crystal; space group; method; result
CaEu3V4O12; Pm, no. 6; r²SCAN+U; cell volume (Z = 1) 225.6 Å³
L12 AgAu3; -; PET-OMat-S (machine-learned potential); conventional cell volume (4 atoms) 71.51 Å³
KAgCoTe2; Cccm, no. 66; r²SCAN+rVV10; "unit cell volume 559.2 Å³; number of atoms in the cell 20"
AlB2PAs2; Imm2, no. 44; GGA-PBEsol; "cell volume 187.3 Å³; number of formula units Z 2; volume per atom 15.61 Å³"
Ca2YCu3; P4/mmm, no. 123; MS-B86bl; "unit-cell volume (6 atoms) 134.8 Å³; volume per atom 22.47 Å³"
Ga3SbAs2; P3m1; PET-OMAD-S (machine-learned potential); "volume of the unit cell (Z = 1) 147.6 Å³; volume per atom 24.60 Å³"
YLuTa2O8; P2, no. 3; GGA-PBE; "volume of the unit cell 149.7 Å³; number of atoms in the cell 12"
C15 ZrV2; Fd-3m, no. 227; r²SCAN; "volume of the unit cell 408.5 Å³; number of formula units Z 8"
HgZnSSe; P3m1, no. 156; Stillinger-Weber (force field); "unit cell volume 283.3 Å³; number of formula units Z 3; volume per atom 23.61 Å³"
CrIr2; Cm, no. 8; GGA-PBEsol; unit cell volume (Z = 4) 158.0 Å³
Ba4In2O; I4_1/amd, no. 141; r²SCAN; unit cell volume (28 atoms) 935.8 Å³
Mg3In2S6; P-3m1, no. 164; r²SCAN; "unit cell volume (11 atoms) 240.5 Å³; volume per atom 21.86 Å³"